monoclinic TaWS4 (P2/m, No. 10) by PBE+D3(BJ) -> unit cell volume 106.6 Å³, number of atoms in the cell 6
orthorhombic Ti4CAs2 (Pbam, No. 55) by r2SCAN -> conventional cell volume 214.3 Å³, number of formula units Z 2, volume per atom 15.31 Å³
orthorhombic Mg3Zn2Cu (Cmmm, No. 65) by r2SCAN+rVV10 -> unit cell volume (Z = 2) 196.4 Å³
hexagonal CaScB4 (P6/mmm, No. 191) by HSEsol+SOC -> conventional cell volume 65.04 Å³, number of formula units Z 1
tetragonal WTi (P4_2/mmc, No. 131) by PBEsol -> unit cell volume (8 atoms) 127.7 Å³
rhombohedral AuAlI4 (R-3m, No. 166) by PBE+D3(BJ) -> unit cell volume (hexagonal axes, 18 atoms) 558.3 Å³, volume per atom 31.02 Å³
epsilon-TeI4 by PET-MAD-S 1.6+D3(BJ) (machine-learned potential) -> cell volume 3352 Å³, number of atoms in the cell 80
rhombohedral HgIn4Sb4Te (R3m, No. 160) by PBEsol -> conventional cell volume (hexagonal axes) 1041 Å³, number of atoms in the cell 30, volume per atom 34.70 Å³